DFT results

| compound | space group | theory | remark | result |
|---|---|---|---|---|
| AgS₂Y | P1 | DFT (r2SCAN) | - | total magnetic moment per formula unit 0.00 μ_B |
| Ge₂MnPtSr | I4̄m2 | DFT-PBEsol | another spin order may be lower | net magnetic moment 3.06 μB/formula unit |
| Ag₈Al₇O₁₆Zn | P3̄m1 | r²SCANh | - | net magnetic moment 1.00 μB/formula unit |
| Co2PdPt4Cu | P4mm | DFT (r2SCAN) | the magnetic order is undecided | magnetic moment 5.57 μB/formula unit |
| Pb₄PtS₃ | Pm3̄m | DFT (r2SCAN) | - | magnetic moment per formula unit 0.00 μB |
| As₂CdMg₂ | Pmma | r²SCANh | - | net magnetic moment 0.00 μB/formula unit |
| CrN₅Zr₄ | R3̄m | rev-vdW-DF2 | another spin order may be lower | net magnetic moment 2.12 μB/formula unit |
| Na3CrBr6 | P-31c | DFT (r2SCAN) | another spin order may be lower | magnetic moment per formula unit 3.0 μB |
| Cu₂GeSe₄Sr | Ama2 | HSEsol | - | total magnetic moment per formula unit 0.00 μ_B |
| AlCoNiTi | P4mm | DFT (r2SCAN) | another spin order may be lower | net moment 1.29 μB/formula unit |
| Hf₃S₄ | Cmmm | DFT (r2SCAN) | - | total spin moment 0.00 μB per formula unit |
| AlLiMgZn | F4̄3m | DFT-PBEsol | - | magnetic moment per formula unit 0.00 μB |